DFT results

Ge$_{16}$Hf$_7$O$_{48}$Os (space group P2) by r²SCAN -> cell volume V (72 atoms) 1002 Å³
TiH (space group Pnma) by PBEsol -> volume of the unit cell 75.44 Å³, number of atoms in the cell 8
AgCsSe$_2$Zn (space group I$\bar{4}$m2) by PET-MAD-S 1.6 (machine-learned potential) -> unit-cell volume (10 atoms) 271.8 Å³
delafossite CuGaO2 (space group R-3m) by PBEsol+D3 -> unit cell volume (hexagonal axes, Z = 3) 130.4 Å³, volume per atom 10.87 Å³
Al$_4$HfSc (space group F$\bar{4}$3m) by AM05 -> unit cell volume (24 atoms) 415.5 Å³, volume per atom 17.31 Å³
AsMgZr$_3$ (space group Pm$\bar{3}$m) by HSE06 -> conventional cell volume 125.4 Å³, number of formula units Z 1
CdZn3S2Te2 (space group Cmm2) by PBE+D3 -> cell volume V (16 atoms) 412.6 Å³
CuRh$_4$ (space group R$\bar{3}$m) by r²SCAN -> cell volume (hexagonal axes, Z = 3) 200.6 Å³
IrRuSnTi (space group I$\bar{4}$m2) by PBEsol -> cell volume V 122.8 Å³, number of atoms in the cell 8
AgZn2InPo4 (space group I-42m) by r²SCAN -> cell volume 551.4 Å³, number of atoms in the cell 16
O$_6$Pb$_2$TiZr (space group Pmm2) by SevenNet-l3i5 (machine-learned potential) -> cell volume (10 atoms) 144.7 Å³, volume per atom 14.47 Å³
GaLaNi$_2$ (space group P6$_3$/mmc) by r²SCAN -> conventional cell volume (Z = 2) 145.9 Å³
Ba$_2$In$_2$O$_5$ (space group P4/mmm) by PBEsol -> volume of the conventional unit cell (Z = 1) 145.9 Å³
HfSi$_2$Ti (space group P2$_1$/m) by CHGNet 0.3.0 (machine-learned potential) -> cell volume (8 atoms) 129.1 Å³, volume per atom 16.13 Å³
As$_7$Ba$_3$Cd$_4$CeLiMg (space group R3m) by r²SCAN -> unit cell volume (hexagonal axes) 1387 Å³, number of atoms in the cell 51, volume per atom 27.19 Å³
In$_2$Ni$_3$Ti$_2$ (space group R$\bar{3}$m) by r²SCAN -> conventional cell volume (hexagonal axes) 329.1 Å³, number of atoms in the cell 21, volume per atom 15.67 Å³
H$_4$N$_6$OS$_4$ (space group C2/m) by r²SCAN+D4 -> unit-cell volume 737.4 Å³, number of atoms in the cell 60
A15 Cr$_3$Rh (space group Pm$\bar{3}$n) by r²SCAN -> unit-cell volume (8 atoms) 96.90 Å³
C$_5$Si$_4$Ti (space group I$\bar{4}$m2) by GFN1-xTB (tight binding) -> unit-cell volume 226.0 Å³, number of formula units Z 2, volume per atom 11.30 Å³
InLa$_2$Zn (space group P4/mmm) by r²SCAN+SOC -> volume of the unit cell 114.8 Å³, number of atoms in the cell 4
BaMg$_2$S$_3$ (space group Cc) by r²SCAN -> unit cell volume 614.4 Å³, number of formula units Z 4
Li2S (space group P63/mmc) by PBEsol -> unit cell volume (Z = 2) 93.59 Å³
NbNiP$_2$ (space group P6$_3$/mmc) by LDA -> unit cell volume 108.6 Å³, number of formula units Z 2, volume per atom 13.57 Å³
AlH$_6$Li$_2$Na (space group P$\bar{1}$) by r²SCAN -> unit cell volume 197.2 Å³, number of formula units Z 2
C$_2$HfMo$_3$N$_2$ (space group C2/m) by PET-OMat-S (machine-learned potential) -> unit-cell volume (16 atoms) 174.5 Å³
InKTe$_2$ (space group I4/mcm) by PET-MAD-S 1.6 (machine-learned potential) -> cell volume (Z = 4) 560.6 Å³
ErPd2In (space group Fm-3m) by PBE -> unit cell volume 309.1 Å³, number of formula units Z 4
Al$_2$Cu (space group C2/m) by LDA -> conventional cell volume 165.2 Å³, number of atoms in the cell 12, volume per atom 13.76 Å³
TaTi2Mo9 (space group Immm) by PET-OMat-S (machine-learned potential) -> unit cell volume (24 atoms) 381.7 Å³
CaGaSi$_3$ (space group Fmm2) by MACE-MPA-0 (machine-learned potential) (remark: doubtful: it relaxed to a cell whose proportions differ from the given one's by over 8%) -> cell volume (Z = 4) 386.7 Å³
AlLu$_2$Pt$_2$ (space group C2/m) by r²SCAN+SOC -> unit cell volume 196.5 Å³, number of atoms in the cell 10
BaLa$_2$Te$_4$ (space group Cmcm) by r²SCAN+rVV10 -> unit cell volume 1102 Å³, number of atoms in the cell 28